When Sr4Sb4I3 in I4/mmm, tetragonal is calculated with optB86b-vdW, the density is 5.34 g/cm³, the energy above competing phases is 102 meV/atom and the states at Fermi level is 0.24 per eV per atom.

We ran r²SCAN+U on K5NiSi2O8 in Cc, monoclinic and found that its density is 2.65 g/cm³ and its energy above competing phases is 66 meV/atom.

When HgZrF6 in R-3, rhombohedral is calculated with DFT-r2SCAN, the density is 5.13 g/cm³ and the cohesive energy is 4.51 eV/atom.

When NbI3Br in Cm, monoclinic is calculated with r²SCAN+D4, the density is 5.18 g/cm³ and the energy above competing phases is 4 meV/atom.

When CsAgHgTe2 in I-4m2, tetragonal is calculated with r²SCAN+rVV10, the density is 7.00 g/cm³, the energy above competing phases is 7 meV/atom and the cohesive energy is 2.50 eV/atom.

When SnICl2 in P-1, triclinic is calculated with r²SCAN+rVV10, the density is 4.02 g/cm³, the energy above competing phases is 93 meV/atom and the cohesive energy is 2.75 eV/atom.

We ran DFT-r2SCAN on LiBiTe2 in R-3m, rhombohedral and found that its density is 6.53 g/cm³, its energy above competing phases is 14 meV/atom and its cohesive energy is 2.70 eV/atom.

We ran DFT-r2SCAN on BaReF6 in R-3m, rhombohedral and found that its density is 6.09 g/cm³ and its cohesive energy is 4.97 eV/atom.

We ran DFT-PBE on SrIr2Si2 in I4/mmm, tetragonal and found that its density is 9.73 g/cm³, its energy above competing phases is -112 meV/atom, its cohesive energy is 5.94 eV/atom and its states at Fermi level is 0.27 per eV per atom.

We ran DFT-r2SCAN on LiLaTi2O6 in Cmmm, orthorhombic and found that its density is 4.77 g/cm³, its energy above competing phases is 46 meV/atom and its cohesive energy is 6.51 eV/atom.

We ran DFT-r2SCAN on Li2YPt2As2 in R-3m, rhombohedral and found that its density is 8.46 g/cm³, its cohesive energy is 4.49 eV/atom and its states at Fermi level is 0.15 per eV per atom.

When Sc2W2AlC2N in P6_3/mmc, hexagonal is calculated with DFT-r2SCAN, the density is 8.78 g/cm³, the energy above competing phases is 15 meV/atom, the cohesive energy is 6.77 eV/atom and the states at Fermi level is 0.31 per eV per atom.

We ran DFT-PBEsol on BiSbS3 in P2_1/m, monoclinic and found that its density is 5.83 g/cm³.

We ran DFT-r2SCAN on GdAg6Ge2 in I4/mmm, tetragonal and found that its density is 9.34 g/cm³, its energy above competing phases is 36 meV/atom, its cohesive energy is 3.41 eV/atom and its states at Fermi level is 0.33 per eV per atom.

When CsGe2SiP3 in Pmc2_1, orthorhombic is calculated with r²SCAN+rVV10, the density is 3.49 g/cm³, the energy above competing phases is 18 meV/atom and the cohesive energy is 3.79 eV/atom.

We ran DFT-r2SCAN on Li5NiO4 in C2/m, monoclinic and found that its density is 3.28 g/cm³, its energy above competing phases is 74 meV/atom and its cohesive energy is 4.13 eV/atom.

When AgSrF4 in I4/mcm, tetragonal is calculated with DFT-r2SCAN, the density is 4.89 g/cm³, the energy above competing phases is -10 meV/atom and the cohesive energy is 4.16 eV/atom.

We ran DFT-PBEsol on hexagonal LaBr3 in P6_3/m, hexagonal and found that its density is 5.201 g/cm³, its mean distance to the nearest neighbour is 3.063 Å, its lattice constant a is 7.920 Å, its lattice constant c is 4.450 Å and its mean distance from the Br site to its 3 nearest neighbours is 3.087 Å. As measured, it has a density of 5.1 g/cm³ (hexagonal, 298 K) and a = 7.971, c = 4.522 Å.

When SrSnAs in P4/nmm, tetragonal is calculated with DFT-r2SCAN, the density is 5.14 g/cm³, the energy above competing phases is -4 meV/atom, the cohesive energy is 3.53 eV/atom and the states at Fermi level is 0.29 per eV per atom.

We ran DFT-r2SCAN on CsTlHfF6 in P-3, trigonal and found that its density is 6.27 g/cm³, its energy above competing phases is 13 meV/atom and its cohesive energy is 5.03 eV/atom.

When CrVO4-type AlPO4 is calculated with DFT-PBE, the density is 3.36 g/cm³, the energy above competing phases is 102 meV/atom and the cohesive energy is 5.76 eV/atom. When AlPO4 (phase not stated) is measured, the density is 2.59 g/cm³ (298 K, hexagonal).

When Bi2S3 in P-3m1, trigonal is calculated with r²SCAN+D4, the density is 6.40 g/cm³ and the energy above competing phases is 33 meV/atom. When Bi2S3 (bismuthinite, Pnma) is measured, the density is 6.81 g/cm³ (calculated from cell, X-ray).

We ran r²SCAN+rVV10 on Cs2NaPdCl6 in I4/mmm, tetragonal and found that its density is 3.70 g/cm³, its energy above competing phases is 30 meV/atom and its cohesive energy is 3.19 eV/atom.

When LiNi3O4 in I4/mmm, tetragonal is calculated with r²SCAN+U, the density is 5.87 g/cm³, the energy above competing phases is 39 meV/atom and the states at Fermi level is 0.19 per eV per atom.

We ran r²SCAN+rVV10 on VSBr in Pmmn, orthorhombic and found that its density is 4.05 g/cm³ and its cohesive energy is 4.32 eV/atom.

When EuAlSi in P-6m2, hexagonal is calculated with DFT-r2SCAN, the density is 5.02 g/cm³, the energy above competing phases is -38 meV/atom, the cohesive energy is 4.04 eV/atom and the states at Fermi level is 0.52 per eV per atom.

When BaMgSiS4 in I-4, tetragonal is calculated with r²SCAN+rVV10, the density is 2.98 g/cm³, the energy above competing phases is 64 meV/atom and the cohesive energy is 4.59 eV/atom.

When SnPb3Se4 in Pm-3m, cubic is calculated with DFT-PBEsol, the density is 7.846 g/cm³, the mean distance to the nearest neighbour is 3.034 Å, the lattice constant a is 6.069 Å, the mean distance from Pb to its 6 nearest neighbours is 3.034 Å and the mean distance from Sn to its 6 nearest neighbours is 3.034 Å.

When BaSrTi2O6 in R3m is calculated with DFT-r2SCAN, the density is 5.54 g/cm³, the energy above competing phases is 9 meV/atom and the cohesive energy is 6.45 eV/atom.

When B33 HfNi in Cmcm, orthorhombic is calculated with DFT-r2SCAN, the density is 12.32 g/cm³, the energy above competing phases is -76 meV/atom, the cohesive energy is 6.01 eV/atom and the states at Fermi level is 0.56 per eV per atom.

When YPtSn in P-62m, hexagonal is calculated with DFT-r2SCAN, the density is 10.29 g/cm³, the energy above competing phases is -155 meV/atom, the cohesive energy is 5.52 eV/atom and the states at Fermi level is 0.29 per eV per atom.

We ran DFT-PBEsol on LiOs2Be7Si2 in P3m1 and found that its density is 7.42 g/cm³ and its states at Fermi level is 0.34 per eV per atom.